| Crystal | Space group | Theory | Remark | Result |
|---|---|---|---|---|
| NiCu2 | I4/mmm, no. 139 | r2SCAN+rVV10 | - | cell volume (6 atoms) 65.72 Å³ |
| TlAgS | Pnma, no. 62 | DFT (PBE) | - | cell volume (12 atoms) 303.8 Å³ |
| TaNi2Rh | P4/mmm | DFT (r2SCAN) | - | cell volume 51.48 Å³; number of formula units Z 1 |
| FeCoSi | Pnma, no. 62 | DFT (PBEsol) | doubtful: the run may have ended in a false, metastable or unconverged electronic or spin state | cell volume 125.5 Å³; number of formula units Z 4 |
| SbGa3NAs3 | Pm, no. 6 | MACE-MPA-0 (machine-learned potential) | doubtful: it relaxed to a cell whose proportions differ from the given one's by over 8% | cell volume 176.6 Å³; number of formula units Z 1; volume per atom 22.07 Å³ |
| Rb2MgSb4O12 | C2/m, no. 12 | r2SCAN+rVV10 | - | cell volume 631.2 Å³; number of atoms in the cell 38 |
| CdHgS2 | R3m, no. 160 | PET-MAD-S 1.6 (machine-learned potential) | - | cell volume (hexagonal axes) 309.1 Å³; number of formula units Z 3 |
| pyrite-type SnO2 | Pa-3, no. 205 | hybrid DFT (HSE06) | - | cell volume 132.0 Å³; number of formula units Z 4; volume per atom 11.00 Å³ |
| Nb2Si3C5 | I-4m2 | DFT (PBEsol) | - | cell volume 235.3 Å³; number of formula units Z 2; volume per atom 11.77 Å³ |
| TaNiGe | P63mc | DFT (PBEsol) | - | cell volume (6 atoms) 84.66 Å³ |
| Nb2CoAl3 | Cmmm, no. 65 | DFT (LDA) | - | cell volume 174.3 Å³; number of atoms in the cell 12; volume per atom 14.52 Å³ |
| TaWN2 | P-6m2, no. 187 | DFT (PBE) | - | cell volume (Z = 1) 42.59 Å³; volume per atom 10.65 Å³ |